Calculated properties

r2SCAN meta-GGA run on MnGaSi in Pmma finished: cell volume (Z = 2) = 83.82 Å³
GFN1-xTB (tight binding) run on WZ InAs finished: cell volume = 112.4 Å³, number of formula units Z = 2
r²SCAN+rVV10 run on RbRu₂O₅F in No. 8 finished: cell volume (18 atoms) = 287.6 Å³
r²SCAN+rVV10 run on PbBiO2Br in I4mm finished: cell volume (Z = 2) = 202.7 Å³, volume per atom = 20.27 Å³
r2SCAN meta-GGA run on CsRbO6Br2 in R3m finished: cell volume (hexagonal axes) = 571.9 Å³, number of atoms in the cell = 30
r2SCAN meta-GGA run on TaRu in No. 62 finished: cell volume = 127.6 Å³, number of atoms in the cell = 8
r2SCAN meta-GGA run on ErNi₃Si in No. 107 finished: cell volume = 140.4 Å³, number of formula units Z = 2
r2SCAN meta-GGA run on Co₂Ge₃ in No. 15 finished: cell volume (20 atoms) = 292.9 Å³
r²SCAN+D4 run on BiCl3 in Immm finished: cell volume (8 atoms) = 241.3 Å³
optB88-vdW run on CaLaN in No. 129 finished: cell volume (Z = 2) = 155.1 Å³, volume per atom = 25.85 Å³
DFT (PBEsol) run on Mg₂CdHgSeTe₃ in No. 6 finished: cell volume = 256.4 Å³, number of formula units Z = 1, volume per atom = 32.05 Å³
MACE-MPA-0 (machine-learned potential) run on SrPbZrHfO₆ in No. 82 finished: cell volume (Z = 2) = 286.1 Å³